Simulation summary

compound, symmetry, theory, remark, result
SnZnGe2O6, "C2/c, monoclinic", DFT (r2SCAN), -, theoretical least direct gap 2.74 eV; theoretical band gap with spin-orbit coupling 2.65 eV
Mo3UCs2O12, "P2/c, monoclinic", hybrid DFT (HSE06), -, theoretical least direct gap 1.02 eV
Li2FeP4O12, Pnna, hybrid DFT (HSE06), -, theoretical least direct gap 4.47 eV; density 2.77 g/cm³; energy above competing phases 3 meV/atom
C22H16Cd3N30S6, "P-1, triclinic", hybrid DFT (HSE06), -, theoretical least direct gap 4.56 eV; theoretical band gap with spin-orbit coupling 4.56 eV
Cr2MgTe4, "Fd-3m, cubic", r2SCAN+rVV10, -, theoretical least direct gap 0.94 eV; theoretical band gap with spin-orbit coupling 0.07 eV
Cd4SeS3, "Pmn2_1, orthorhombic", hybrid DFT (HSE06), -, theoretical least direct gap 2.01 eV; theoretical band gap with spin-orbit coupling 1.95 eV
Tl2CeSe3, C2/m, r2SCAN+rVV10, -, theoretical least direct gap 0.49 eV; theoretical band gap with spin-orbit coupling 0.41 eV
GeIr2Se5, "P2/m, monoclinic", hybrid DFT (HSE06), -, theoretical least direct gap 1.52 eV; theoretical band gap with spin-orbit coupling 1.30 eV; theoretical least direct gap with spin-orbit coupling 1.52 eV
YCu4Au3O12, Im-3, hybrid DFT (HSE06), -, theoretical least direct gap 2.07 eV; theoretical band gap with spin-orbit coupling 1.91 eV
PdK2Br2Cl2, "Pmm2, orthorhombic", r2SCAN+rVV10, -, theoretical least direct gap 1.50 eV
RbCsGeI4, "I4mm, tetragonal", r2SCAN+rVV10, -, theoretical least direct gap 1.01 eV; theoretical band gap with spin-orbit coupling 0.88 eV
SnPb5Se6, "C2/m, monoclinic", hybrid DFT (HSE06), -, theoretical least direct gap 0.45 eV; theoretical band gap with spin-orbit coupling 0.00 eV
NbF5 (niobium pentafluoride), "C2/m, monoclinic", DFT (PBEsol), it relaxed far from the starting structure, theoretical least direct gap 5.04 eV
Sc2CeK3S6, "C2/m, monoclinic", hybrid DFT (HSE06), -, theoretical least direct gap 2.72 eV
Be2CsSbF8, "P-3, trigonal", rev-vdW-DF2, -, theoretical least direct gap 4.86 eV
EuSHI, "P6_3mc, hexagonal", hybrid DFT (HSE06), -, theoretical least direct gap 2.95 eV; theoretical band gap with spin-orbit coupling 2.61 eV